First-principles data

Mg2MnIrO6 (magnesium manganese iridium oxide) (R3); r2SCAN+U; plasma frequency 1.36 eV; √⟨v_F²⟩ 1.52 ×10⁵ m/s; ρ_0λ product 47.6 ×10⁻¹⁶ Ω m²; lowest Drude plasma frequency 1.07 eV; plasma frequency along the direction where it is highest 1.79 eV; resistivity scaling figure of merit ρλ for the best axis 31.9 ×10⁻¹⁶ Ω m²